First-principles data

Task: estimate the r²SCAN+rVV10 result for CsSrPuBr₆ [P3̄1c].
Answer: energy separation to the next valence band of the same spin 0.00 eV and energy spacing ΔE between the α- and β-spin valence-band tops 1.88 eV

Q: What does r²SCAN+U give for LiPbMnO₄ [Imma]?
A: The energy separation to the next valence band of the same spin is 0.86 eV.

Q: What does r²SCAN+rVV10 give for NiV₂Se₄ [P3̄m1]?
A: The energy separation to the next valence band of the same spin is 0.00 eV.

Q: What does r²SCAN+rVV10 give for TlPdI₂Br₆ [P1]?
A: The energy separation to the next valence band of the same spin is 0.54 eV.

Q: What does r²SCAN+U+rVV10 give for Tl₂CrCl₅ [P4/mmm]?
A: The energy separation to the next valence band of the same spin is 0.07 eV.

Q: What does r²SCAN+U+rVV10 give for C₃H₃LiMnO₆ [P2₁3]?
A: The energy separation to the next valence band of the same spin is 0.00 eV.